First-principles data

Within r²SCAN+rVV10, Zr4P3Te2 (P-3m1) is found to have an average volume per atom of 22.1 Å³ per atom.